Calculated properties

DFT (r2SCAN) gives a small electron polaron in Au₂O₁₁Se₄ [C2/c] a polaron self-trapping energy of 0.47 eV, an energy level below the conduction band minimum of 1.19 eV, a lattice distortion energy of 0.72 eV and a hopping energy barrier E_hop of 0.22 eV.

DFT (r2SCAN) predicts that a self-trapped hole (STH) in feldspar-type Ga₂O₈Si₂Sr has a polaron self-trapping energy of 1.06 eV, an energy level above the valence band maximum of 2.83 eV and a lattice distortion energy of 1.77 eV.

r²SCAN+rVV10 predicts that a self-trapped hole in ZrSe3 [P21/m] (remark: no self-trapped carrier was found) has a polaron self-trapping energy of 0.00 eV.

DFT (r2SCAN) predicts that a self-trapped hole in BiZn2VO6 [P-1] has a polaron self-trapping energy of 0.45 eV, an energy level above the valence band maximum of 1.29 eV, a lattice distortion energy of 0.84 eV and a hopping energy barrier E_hop of 0.26 eV.

r²SCAN+rVV10 predicts that a self-trapped hole (STH) in Mg₃SSe₂ [Cc] has a polaron self-trapping energy of 0.17 eV, an energy level above the valence band maximum of 0.61 eV, a lattice distortion energy of 0.44 eV and a hopping energy barrier E_hop of 0.03 eV.

r²SCAN+rVV10 predicts that a small electron polaron in AsI₆MgRb [P312] has a polaron self-trapping energy of 0.84 eV, an energy level below the conduction band minimum of 1.87 eV and a lattice distortion energy of 1.03 eV.

DFT (r2SCAN) gives a small electron polaron in Ca₂(C₂O₄)Cl₂·2H₂O [C2/m] (remark: the carrier may be free) a polaron self-trapping energy of 1.14 eV, an energy level below the conduction band minimum of 2.39 eV and a lattice distortion energy of 1.25 eV.

DFT (r2SCAN) predicts that a self-trapped hole in Sr2V2O7 [C2/m] has a polaron self-trapping energy of 0.58 eV, an energy level above the valence band maximum of 1.76 eV and a lattice distortion energy of 1.18 eV.

DFT (r2SCAN) gives a small electron polaron in AgPS [Pnma] (remark: no self-trapped carrier was found) a polaron self-trapping energy of 0.00 eV.

r²SCAN+rVV10 gives a self-trapped hole (STH) in SeTe [P1] (remark: no self-trapped carrier was found) a polaron self-trapping energy of 0.00 eV.